compound	symmetry	case	theory	longest distance from Sn to its first shell of neighbours [Å]	change in volume [%]
Si4Ge3Sn	Amm2	at 2 GPa	HSE	2.521	-2.376